Crystal  Space group  Method  Result
bismuth tantalate  #36  DFT (PBEsol)  unit cell volume (24 atoms) 330.7 Å³; volume per atom 13.78 Å³
K2LiCuH4  #70  r2SCAN meta-GGA  unit cell volume 1020 Å³; number of atoms in the cell 64; volume per atom 15.93 Å³
CdAlSbS  #160  PET-OMat-S (machine-learned potential)  unit cell volume (hexagonal axes) 337.5 Å³; number of atoms in the cell 12; volume per atom 28.13 Å³
Ti4IrAu  #123  r2SCAN-L  unit cell volume 97.85 Å³; number of atoms in the cell 6; volume per atom 16.31 Å³
Li6VBr8  #225  PET-OMat-S (machine-learned potential)  unit cell volume 1337 Å³; number of formula units Z 4
Mn2Pd2Be  Immm  r2SCAN meta-GGA  unit cell volume 136.9 Å³; number of formula units Z 2
La2GaTe  #166  r2SCAN meta-GGA  unit cell volume (hexagonal axes) 396.1 Å³; number of formula units Z 3; volume per atom 33.01 Å³
Ba3As2S7  #15  r2SCAN+rVV10  unit cell volume 2724 Å³; number of formula units Z 8; volume per atom 28.37 Å³
W2As3  C2/m  r2SCAN meta-GGA  unit cell volume 349.6 Å³; number of formula units Z 4
Sc3HfN4  #65  DFT (PBEsol)  unit cell volume 178.8 Å³; number of atoms in the cell 16
ThCu2Ge2  #12  r2SCAN meta-GGA  unit cell volume (Z = 2) 175.7 Å³
Cs2SnF4I2  #139  DFT (PBEsol)  unit cell volume (18 atoms) 518.0 Å³; volume per atom 28.78 Å³
BiThOF5  #11  r2SCAN meta-GGA  unit cell volume 262.4 Å³; number of formula units Z 2; volume per atom 16.40 Å³
HfSn3SSe7  P3m1  PET-OMat-S+D3(BJ) (machine-learned potential)  unit cell volume 300.0 Å³; number of atoms in the cell 12; volume per atom 25.00 Å³
Sr2TaO4  #139  PET-MAD-S 1.6 (machine-learned potential)  unit cell volume 203.0 Å³; number of atoms in the cell 14
Dy2Ni3B6  Cmmm  r2SCAN meta-GGA  unit cell volume 229.2 Å³; number of atoms in the cell 22; volume per atom 10.42 Å³